Computed values

Calculations on Zn<sub>6</sub>SeTe<sub>5</sub> [#156] with Stillinger-Weber (force field) yield a unit-cell volume of 328.6 Å³ and a number of atoms in the cell of 12.
With DFT-PBE, we obtain for In<sub>2</sub>GaSb<sub>3</sub> [#119] a unit-cell volume (Z = 2) of 417.1 Å³.
Calculations on WSCl<sub>4</sub> [#2] with r²SCAN+U+rVV10 yield a unit-cell volume of 307.6 Å³ and a number of atoms in the cell of 12.
With DFT (r2SCAN), we obtain for Ca5Rh2Zn5 [C2/m] a unit-cell volume of 558.5 Å³ and a number of atoms in the cell of 24.